compound	symmetry	method	remark	result
fluorite-type LaH2	Fm-3m	PBE	-	cell volume (Z = 4) 181.0 Å³
PbZnO2	P4/nmm	PBEsol	-	cell volume (Z = 2) 141.4 Å³
rock-salt lithium iodide	-	LDA	-	cell volume 195.8 Å³; number of formula units Z 4
RuNi2Ge6	P-3m1	LAK	-	cell volume (9 atoms) 148.4 Å³; volume per atom 16.48 Å³
GeSi3	P-4m2	GFN1-xTB (tight binding)	-	cell volume 90.23 Å³; number of formula units Z 1
Hf-Ta-Ni compound Hf3TaNi4	P4/mmm	MACE-MPA-0 (machine-learned potential)	-	cell volume 126.2 Å³; number of atoms in the cell 8
Fe2MoO6	Cmc21	r²SCAN+U	-	cell volume (36 atoms) 534.2 Å³
AsSBr	P-1	vdW-DF3-opt2	-	cell volume (Z = 2) 150.5 Å³
Be3Hg2Se3Te2	Cm	r2SCAN	-	cell volume 474.3 Å³; number of formula units Z 2
lead actinium iodide (PbAc2I2)	P-3m1	vdW-DF-cx	-	cell volume (Z = 1) 217.0 Å³
Y4GeO8	C2/m	MACE-MPA-0 (machine-learned potential)	-	cell volume (26 atoms) 375.2 Å³
magnesium mercury telluride (Mg4HgTe5)	Imm2	LDA	doubtful: the cell isn't fully relaxed	cell volume 665.0 Å³; number of formula units Z 2; volume per atom 33.25 Å³
Ni2In-type rubidium sulphide	P6_3/mmc	SevenNet-l3i5+D3(BJ) (machine-learned potential)	-	cell volume 194.8 Å³; number of formula units Z 2
ScIn2GaO6	R3	SevenNet-l3i5 (machine-learned potential)	-	cell volume (hexagonal axes) 363.3 Å³; number of atoms in the cell 30
Hf-Au compound HfAu5	Cmmm	r2SCAN	-	cell volume 216.5 Å³; number of formula units Z 2
MgNb5O8	P4/m	r2SCAN	-	cell volume (Z = 1) 172.9 Å³
zinc nitride (Zn4N)	Pm-3m	MS-PBEl	-	cell volume 71.50 Å³; number of formula units Z 1
copper zinc vanadium oxide (Cu3ZnV8O16)	C2	PBE+U	-	cell volume 623.3 Å³; number of formula units Z 2
lanthanum rhodium aluminum germanide (La3RhAl3Ge2)	P-62m	HISS+SOC	-	cell volume (Z = 1) 200.6 Å³; volume per atom 22.29 Å³
A-type yttrium(III) oxide	-	LAK	-	cell volume (5 atoms) 69.66 Å³; volume per atom 13.93 Å³
titanium ruthenium molybdenum nitride (TiRu2MoN4)	P3m1	r2SCAN	-	cell volume (8 atoms) 80.73 Å³; volume per atom 10.09 Å³
Cd2SrCO	P3m1	SevenNet-l3i5 (machine-learned potential)	-	cell volume 93.02 Å³; number of atoms in the cell 5; volume per atom 18.60 Å³
barium ruthenium indium oxide (Ba2RuInO6)	Fm-3m	HSEsol	not the ground state	cell volume (40 atoms) 534.2 Å³
gallium vanadium oxide (GaV2O5)	P-1	r²SCAN+U	-	cell volume 492.5 Å³; number of atoms in the cell 48
manganese dioxide	Fd-3m	B3LYP	-	cell volume 530.9 Å³; number of formula units Z 16; volume per atom 11.06 Å³
C2H2N2O	Pnma	r²SCAN+D3(BJ)-ATM	-	cell volume 306.4 Å³; number of atoms in the cell 28; volume per atom 10.94 Å³
technetium aluminum silicide (Tc2AlSi)	Fm-3m	r2SCAN	-	cell volume (16 atoms) 211.5 Å³
potassium cobalt nickel oxide (K2CoNiO3)	C2/c	PBE+U	-	cell volume (Z = 8) 850.1 Å³
Sc-Zr-Cu compound ScZr3Cu4	P4/mmm	PET-OMat-S (machine-learned potential)	-	cell volume 138.9 Å³; number of atoms in the cell 8
VRu2Si	Fm-3m	PET-OMat-S (machine-learned potential)	not the ground state	cell volume 209.3 Å³; number of atoms in the cell 16
W2S3Se	R3m	PBE+D3(BJ)	-	cell volume (hexagonal axes) 323.5 Å³; number of formula units Z 3; volume per atom 17.97 Å³
Mg8RbSe8Br	Amm2	r²SCANh	-	cell volume (Z = 2) 990.7 Å³; volume per atom 27.52 Å³